Simulation summary

compound, symmetry, case, experiment, method, remark, result
intermetallic Fe2CrAl, P4/mmm, -, -, r2SCAN, -, mean Bader charge (Fe) -0.86 e; mean Bader charge (Cr) 0.39 e; mean Bader charge (Al) 1.33 e
cesium sodium thallium antimonide Cs2NaTlSb2, Ibam, -, -, r2SCAN+rVV10, -, hole mass (along a) 0.32 m_e; hole mass (along c) 0.81 m_e; hole mass (along b) 3.1 m_e
actinium iridium fluoride AcIrF7, P21, -, -, HSE06, -, sizes of the largest moments within atomic spheres (Ir) 0.53 μB
intermetallic NbVFe2, P4/mmm, -, -, r2SCAN, -, interband ε2 (3 eV) 20; interband ε2 (5 eV) 9.7
lanthanum tritelluride, Cmcm, -, density = 6.88 g/cm³ (orthorhombic (pseudotetragonal)), r2SCAN+D4, -, density 6.64 g/cm³; energy above competing phases -12 meV/atom; states at Fermi level 0.20 per eV per atom
Nb2VW2Mo4, C2/m, -, -, r2SCAN, -, quadrupole coupling size (V) 0.680 MHz; highest NQR line (V) 0.135 MHz; field gradient Vzz (W) -2.43 ×10²¹ V/m²; field gradient's asymmetry (W) 0.15
BiRhSn6Ge16O48, P1, -, -, r2SCANh, -, calculated band gap 1.35 eV
β-Ga2O3, C2/m, Al on Ga's site next to Al on Ga's site, -, HSE06, -, net spin moment (charge 0) 0 μB
C15H12S4, P21212, -, -, r2SCAN+rVV10, -, bulk over shear modulus 2.44; longitudinal sound speed 3.41 km/s; transverse sound speed 1.76 km/s; mean sound speed 1.97 km/s; Debye temperature 264 K; minimum lattice thermal conductivity 0.78 W/(m K)
sodium palladium oxide Na4Pd3O8, R-3m, -, -, r2SCAN, -, hole mass (in the ab plane) 5.6 m_e; hole mass (along c) 4.4 m_e
GeSe3Zn, I-42d, "wavelength: 470, thickness: 500, diameter: 20, bias: 1.2, gap: HSE06, bands: semilocal", -, AMSET (on r2SCAN's bands), -, mobility of electrons in the photodiode 176.5 cm²/(V s); mobility of holes in the photodiode 22.2 cm²/(V s)
BaFNiP, P4/nmm, (001) in-plane biaxial strain of +1.6%, -, r2SCAN, -, volume 19.0 Å³/atom
AsGeSe, Pnna, for T = 600 K, -, r2SCAN+rVV10, -, frequency below which heat is carried (50%) 34 cm-1; frequency below which heat is carried (90%) 108 cm-1
intermetallic Cu3AuAl2, C2/m, -, -, r2SCAN, -, interband ε2 (3 eV) 12; interband ε2 (5 eV) 6.3
cobalt aluminum boride Co10AlB3, Fm-3m, -, -, r2SCAN, "metallic, and in good metals electrons carry most of the heat", bulk over shear modulus 2.71; longitudinal sound speed 6.54 km/s; transverse sound speed 3.25 km/s; mean sound speed 3.65 km/s; Debye temperature 507 K; minimum lattice thermal conductivity 1.6 W/(m K)
intermetallic Hf3V8Al, R3m, -, -, r2SCAN, -, calculated band gap 0.00 eV
intermetallic Ti8FeRh3, P4/mmm, -, -, r2SCAN, -, "electrons per atom (filled shells, Ti 3d) 2.9; band centre from the Fermi level (filled shells, Ti 3d) -1.57 eV; electrons per atom (filled shells, Fe 3d) 7.0; band centre from the Fermi level (filled shells, Fe 3d) -1.71 eV; electrons per atom (filled shells, Rh 4d) 8.3; band centre from the Fermi level (filled shells, Rh 4d) -3.43 eV"
As2Hf6S, C2/m, -, -, r2SCAN, -, reflectance (450 nm) 48 %; reflectance (550 nm) 50 %; reflectance (633 nm) 52 %; reflectance (650 nm) 52 %
AsLiO4Zn, I-4, -, -, PET-OMAD-S+D3(BJ) (machine-learned potential), without LO-TO splitting, highest zone-center phonon 795 cm-1
palladium vanadium sulfide PdVS2, R-3m, -, -, r2SCAN, -, states at the Fermi level 0.39 per eV per atom
Ga3PSb2, P3m1, strained +3% in shear between [0001] and [11-20], -, PBEsol, -, lowest optical phonon at the zone centre (negative if imaginary) 39.70 cm⁻¹
σ-dinickel diphosphate, -, "neutral V_P, 44-atom supercell", -, r2SCAN, not the ground state, net spin moment of the cell 17 μB; largest spin moment on one atom 1.767 μB
intermetallic Ni3AuCu2Bi2, Amm2, -, -, PBEsol, -, volume 15.5 Å³/atom
hexagonal diyttrium dioxide sulfide, -, for T = 600 K, -, r2SCAN, -, frequency below which heat is carried (50%) 78 cm-1; frequency below which heat is carried (90%) 194 cm-1
intermetallic Mg4Au5In, P4/mmm, -, -, r2SCAN, -, states at the Fermi level 0.27 per eV per atom
stannic sulfide, R-3m, "Nb_Sn, Wyckoff site 6c, atomic coordinates 0, 0, 0.44", -, r2SCAN+rVV10 with HSE06 band edges, -, zero phonon line (hole capture at charge 0) 1.23 eV; relaxation energy (hole capture at charge 0) 0.31 eV; mean phonon energy (hole capture at charge 0) 24 meV; lower bound on the Huang Rhys factor (hole capture at charge 0) 13.2; classical barrier to nonradiative capture (hole capture at charge 0) 0.69 eV; emission peak if radiative (hole capture at charge 0) 0.92 eV
ZnC6H2O4N2·2H2O, P-1, "Zn vacancy, in equilibrium with the phases into which the crystal would decompose", -, r2SCAN+rVV10 with HSE06 band edges, further charges may be stable, formation energy with Fermi level in mid gap 4.89 eV
SnWO4, Pnna, -, -, r2SCAN+SOC, "The undoped crystal's own electrons and holes change the coefficient by 10 μV/K or more up to 10¹⁸ per cm³ at 900 K, and the second set's often at heavier doping and lower temperature too. Those values hang on the gap, and on giving electrons and holes the same relaxation time. r2SCAN usually makes a gap too narrow. HSE06 gives these bands a gap of 2.05 eV", "undoped Seebeck coefficient (a, 900 K) -436 μV/K; undoped Seebeck coefficient (b, 900 K) 958 μV/K; undoped Seebeck coefficient (c, 900 K) -202 μV/K"
ordered MnCoSi0.5Ge0.5, P-6m2, periodic 1/1 multilayer, -, AM05, -, density of states within about 0.4 eV of the Fermi level 0.812 states/eV per atom; spin polarisation near the Fermi level -15.11 %; largest spin moment on one atom 2.292 μB
tellurium(IV) oxide, C2/c, small electron polaron, -, r2SCAN+rVV10, -, trapping energy 0.29 eV; level below conduction band 1.85 eV; distortion energy 1.56 eV
rubidium nickel palladium oxide Rb2NiPd2O6, C2/m, -, -, r2SCAN+U, -, volume 14.3 Å³/atom
BCMn2Zr, Cmcm, -, -, r2SCAN, -, field gradient Vzz (Zr) 5.21 ×10²¹ V/m²; field gradient's asymmetry (Zr) 0.18; quadrupole coupling size (Zr) 22.2 MHz; highest NQR line (Zr) 6.61 MHz; field gradient Vzz (Mn) 3.36 ×10²¹ V/m²; field gradient's asymmetry (Mn) 0.69